Computed values

PBEsol+SOC predicts that hexagonal YPtP in No. 187 has a superconducting temperature at other mu star (0.10) of 1.2 K and a superconducting temperature at other mu star (0.16) of 0.31 K. DFT (r2SCAN) gives monoclinic Zr$_2$NiP in No. 11 a superconducting temperature at other mu star (0.10) of 0.42 K and a superconducting temperature at other mu star (0.16) of 0.00 K. DFT (r2SCAN) predicts that LaPdCuAl5 in Imm2 has a superconducting temperature at other mu star (0.10) of 0.39 K and a superconducting temperature at other mu star (0.16) of 0.00 K. DFT (r2SCAN) gives cubic LiPdIn$_2$ in No. 225 a superconducting temperature at other mu star (0.10) of 0.38 K and a superconducting temperature at other mu star (0.16) of 0.00 K. DFT (r2SCAN) predicts that AlB2-type MgB2 in P6/mmm has a superconducting temperature at other mu star (0.10) of 21 K and a superconducting temperature at other mu star (0.16) of 10 K. PBEsol+SOC predicts that cubic ordered Hf$_{0.125}$Ti$_{0.875}$N in No. 225 has a superconducting temperature at other mu star (0.10) of 13 K and a superconducting temperature at other mu star (0.16) of 7.0 K. DFT (r2SCAN) gives ZrCu4Zn in F-43m a superconducting temperature at other mu star (0.10) of 0.00 K and a superconducting temperature at other mu star (0.16) of 0.00 K. PBEsol+SOC predicts that cubic Ba$_3$Ir$_4$Sn$_4$ in No. 217 has a superconducting temperature at other mu star (0.10) of 0.65 K and a superconducting temperature at other mu star (0.16) of 0.11 K. DFT (r2SCAN) gives 2H-Ag a superconducting temperature at other mu star (0.10) of 0.00 K and a superconducting temperature at other mu star (0.16) of 0.00 K. DFT (r2SCAN) gives cubic Sc$_4$Rh$_7$Ge$_6$ in No. 229 a superconducting temperature at other mu star (0.10) of 0.13 K and a superconducting temperature at other mu star (0.16) of 0.00 K. DFT (r2SCAN) gives tetragonal Sc$_3$NiPd$_2$ in No. 123 a superconducting temperature at other mu star (0.10) of 0.21 K and a superconducting temperature at other mu star (0.16) of 0.00 K. DFT (r2SCAN) gives tetragonal Ca$_4$In$_2$N in No. 141 a superconducting temperature at other mu star (0.10) of 0.00 K and a superconducting temperature at other mu star (0.16) of 0.00 K. DFT (r2SCAN) predicts that Sc4RhGa12 in Im-3m has a superconducting temperature at other mu star (0.10) of 0.17 K and a superconducting temperature at other mu star (0.16) of 0.00 K. DFT (r2SCAN) predicts that La4Sb3 in I-43d has a superconducting temperature at other mu star (0.10) of 3.6 K and a superconducting temperature at other mu star (0.16) of 1.8 K. DFT (r2SCAN) gives tetragonal ZrSiSe in No. 129 a superconducting temperature at other mu star (0.10) of 0.00 K and a superconducting temperature at other mu star (0.16) of 0.00 K. DFT (r2SCAN) gives hexagonal YCuAl in No. 189 a superconducting temperature at other mu star (0.10) of 0.92 K and a superconducting temperature at other mu star (0.16) of 0.15 K.